VFe4Ni3 (Immm) was studied in r2SCAN + spin-orbit coupling, where its spin magnetization equals 1.38 T.
Within r2SCAN + spin-orbit coupling, tetragonal HfFeCo2B (hafnium iron cobalt boride) (P4/mmm) is found to have a spin magnetization of 0.28 T.
Within r2SCAN + spin-orbit coupling, monoclinic Ni5As (nickel arsenide) (C2/m) is found to have a spin magnetization of 0.34 T.
triclinic F3O2V2 (P-1) was studied in r2SCAN + spin-orbit coupling, where its spin magnetization equals 0.46 T.
tetragonal BaMnRuAs2 (barium manganese ruthenium arsenide) (I-4m2) was studied in r2SCAN + spin-orbit coupling, where its spin magnetization equals 0.28 T.
Within r2SCAN + spin-orbit coupling, cubic Mn2TaSi (manganese tantalum silicide) (Fm-3m) is found to have a spin magnetization of 0.24 T.
Within r2SCAN + spin-orbit coupling, monoclinic Fe-Co-Ir compound Fe2Co3Ir4 (C2/m) is found to have a spin magnetization of 1.27 T.
monoclinic RaGd2F8 (radium gadolinium fluoride) (C2/m) was studied in r2SCAN + spin-orbit coupling, where its spin magnetization equals 0.99 T.
tetragonal VRuRhGe (vanadium ruthenium rhodium germanide) (I-4m2) was studied in r2SCAN + spin-orbit coupling, where its spin magnetization equals 0.11 T.
Within r2SCAN + spin-orbit coupling, monoclinic Fe-Ni-Pd compound FeNi3Pd4 (C2/m) is found to have a spin magnetization of 0.80 T.
Ni12AlSn3 (P4/mmm) was studied in r2SCAN + spin-orbit coupling, where its spin magnetization equals 0.08 T.
orthorhombic Rb2CuCrS4 (rubidium copper chromium sulfide) (Fddd) was studied in r2SCAN + spin-orbit coupling, where its spin magnetization equals 0.06 T.
NiPt3Al (Cmcm) was studied in r2SCAN + spin-orbit coupling, where its spin magnetization equals 0.20 T.
Within r2SCAN + spin-orbit coupling, monoclinic Mn2FeC (manganese iron carbide) (P21/c) is found to have a spin magnetization of 0.57 T.
tetragonal ZrRu4Zn2Ge (zirconium ruthenium zinc germanide) (P4/mmm) was studied in r2SCAN + spin-orbit coupling, where its spin magnetization equals 0.12 T.
tetragonal Mg-Fe-Rh compound MgFe4Rh5 (P4/mmm) was studied in r2SCAN + spin-orbit coupling, where its spin magnetization equals 1.54 T.
tetragonal Ni-Pd-Cu-Au compound NiPdCuAu (I-4m2) was studied in r2SCAN + spin-orbit coupling, where its spin magnetization equals 0.22 T.
Ni13Pt3 (Amm2) was studied in r2SCAN + spin-orbit coupling, where its spin magnetization equals 0.70 T.
rhombohedral Sc-Ni-Ag compound Sc3Ni8Ag (R3m) was studied in r2SCAN + spin-orbit coupling, where its spin magnetization equals 0.07 T.
Within r2SCAN + spin-orbit coupling, Mn4Ni15Ge (P4/mmm) is found to have a spin magnetization of 1.21 T.
orthorhombic Ni-Pd-Zn compound Ni2Pd3Zn (Cmmm) was studied in r2SCAN + spin-orbit coupling, where its spin magnetization equals 0.31 T.
orthorhombic Ni-Ir-Cu compound Ni2IrCu (Cmmm) was studied in r2SCAN + spin-orbit coupling, where its spin magnetization equals 0.32 T.
Within r2SCAN + spin-orbit coupling, tetragonal Fe-Ni-Zn compound FeNi2Zn (I4/mmm) is found to have a spin magnetization of 1.05 T.
Within r2SCAN + spin-orbit coupling, cubic Fe2Rh6B (iron rhodium boride) (Fm-3m) is found to have a spin magnetization of 0.88 T.